DFT results

We ran r2SCAN meta-GGA on NaBC in Cmce and found that its bulk modulus B0 is 113 GPa.

When Tl₂GeClBr₃ in Immm is calculated with DFT (PBEsol) (remark: doubtful), the average ε∞ is 7.109 and the isotropically averaged refractive index n(λ → ∞) is 2.666.

When LaYS₃ in Pnma is calculated with r2SCAN with spin–orbit coupling, the valence-band spin splitting is 0.00 meV, the spin-splitting parameter α of the valence band is 0.00 eV Å, the conduction-band spin splitting Δc is 0.00 meV and the conduction-band spin-splitting constant α is 0.00 eV Å.

When Si₃C₂Ge in Imm2 is calculated with DFT (PBEsol), the lowest zone-center optical phonon frequency (negative if imaginary) is 150.2 cm^-1.

We ran PBE0 on Ba4Ga4SnSe12 in P-421c (on the r2SCAN+rVV10 structure) and found that its calculated bandgap energy is 3.10 eV. In the lab, Ba4Ga4SnSe12 (P-421c) shows a band gap of 2.16 eV (tetragonal).

We ran BEEF-vdW on CoSi₂Al₆ in P6̄2m (in the CoGa₂Al₆ lattice) and found that its D(E) averaged from about 0.2 eV below to about 0.2 eV above EF is 0.359 states/eV per atom.

We ran r2SCAN+U on MnSn₂F₁₁ in C2 and found that its magnetic moment per atom is 0.29 μ_B/atom.

We ran r2SCAN+rVV10 on Y2Te2Se in Ibam and found that its hull distance is 88 meV atom⁻¹, its cohesive energy is 5.05 eV/atom, its ρ is 5.58 g/cm^3 and its ΔEf with SOC is -1.759 eV/atom.

We ran derived from HSE06, and from the Bethe-Salpeter equation (on r2SCAN's bands, from G0W0's gap), with any spin-orbit correction on LiSbO₂ in P2₁/c (gap: G0W0) and found that its lowest bright exciton energy (incl. any SOC shift) is 4.18 eV.

When I4/mmm Bi2O2Se(101) on Pc Ag2ZnSiS4(010) is calculated with r2SCAN+rVV10 with HSE06 band edges, the barrier height for holes going from Bi₂O₂Se to Ag₂ZnSiS₄ is 0.309 eV and the barrier height for electrons going from Ag₂ZnSiS₄ to Bi₂O₂Se is -1.72 eV.

When ZrNiIrAl in F4̄3m is calculated with r2SCAN meta-GGA, the VB1–VB2 splitting in the spin channel of the VBM is 0.00 eV.

When Np(PO₄)F in C2/m is calculated with HSE06 hybrid DFT, the calculated bandgap energy is 3.70 eV.